Computed values

Tb14Pb3Se24 [C2]; r2SCAN+rVV10; cell volume V (Z = 2): 2007 Å³; volume per atom: 24.47 Å³
ScIr2O6 [P-31m]; r²SCAN; volume of the conventional unit cell (Z = 1): 102.0 Å³; volume per atom: 11.33 Å³
Ni2ZrSi6 [Immm]; r²SCAN; cell volume: 265.6 Å³; number of atoms in the cell: 18
NbZrN2 [P4/mmm]; GGA-PBE; cell volume V (4 atoms): 45.77 Å³